Simulation summary

tetragonal Hf9Zr5Ge2O32 (P-42m, No. 111); HSE06 hybrid DFT; calculated band gap in the presence of spin-orbit coupling 5.96 eV; theoretical density 8.62 g/cm³; energy relative to the most stable decomposition products 29 meV atom⁻¹
hexagonal Ti2TaGaC2 (P63/mmc, No. 194); r2SCAN meta-GGA; calculated band gap in the presence of spin-orbit coupling 0.00 eV
VW6O12 (R-3); HSE06 hybrid DFT; calculated band gap in the presence of spin-orbit coupling 1.24 eV
tetragonal Sc2Rh5B2Sb (P4/mbm, No. 127); r2SCAN meta-GGA; calculated band gap in the presence of spin-orbit coupling 0.00 eV